Simulation summary

When AgRu (P4/mmm) is calculated with MS2 (remark: another spin order may be lower), the total magnetic moment is 1.16 μB/formula unit.
We ran r²SCAN+U on Pb2MnUO6 (R3) and found that its total magnetic moment is 5.0 μB per formula unit.
We ran r²SCANh on Cl<sub>8</sub>Ga<sub>6</sub>O<sub>9</sub>Sr<sub>4</sub> (R-3) and found that its total spin moment is 0.00 μB/formula unit.
When YNbCo (R-3m) is calculated with r2SCAN meta-GGA, the total spin moment per formula unit is 0.00 μB.
We ran HLE17 on CsMnO2 (Fd-3m) (remark: another spin order may be lower) and found that its magnetic moment per formula unit is 4.0 μB.
When BiNd<sub>2</sub>Pr<sub>3</sub>Pt<sub>2</sub> (Fmm2) is calculated with r2SCAN meta-GGA (remark: 4f moments left out), the net magnetic moment is 0.00 μB/formula unit.
When Cl<sub>2</sub>InO<sub>2</sub>Tl (P2/c) is calculated with r²SCAN+rVV10, the total spin moment is 0.00 μB/formula unit.
When AgGe3Te4 (Pm) is calculated with r²SCAN+rVV10, the total spin moment is 0.00 μB/formula unit.
When GdH<sub>3</sub>NiO<sub>7</sub>S (Pnma) is calculated with r²SCAN+U, the total magnetic moment is 0.00 μB/formula unit.
When β2-F<sub>6</sub>Na<sub>2</sub>U is calculated with r²SCAN+U, the net magnetic moment is 0.00 μB/formula unit.
When Ga<sub>2</sub>GeI<sub>8</sub> (C2/m) is calculated with r²SCAN+rVV10, the magnetic moment is 0.00 μB/formula unit.
We ran r2SCAN meta-GGA on Fe<sub>2</sub>Mn<sub>2</sub>Ru (C2/m) and found that its total magnetic moment per formula unit is 0.00 μB.